Simulation summary

BaCaTe4 [P4/nbm]
functional: HSE06, of the electrons alone, at long wavelengths
optical birefringence: 0.629
index of refraction: 2.821

Al4B6O15 [R3]
functional: r2SCAN0, of the electrons alone, at long wavelengths
optical birefringence: 0.055
index of refraction: 1.576

CuNiO2 [C2/m]
functional: HSE06, on the structure from r2SCAN+U, of the electrons alone, at long wavelengths
optical birefringence: 0.360
index of refraction: 2.349